First-principles data

| Crystal | Space group | Method | Formation energy [eV atom⁻¹] |
|---|---|---|---|
| BaCu2As2 | P-3m1 | r2SCAN | -0.47 |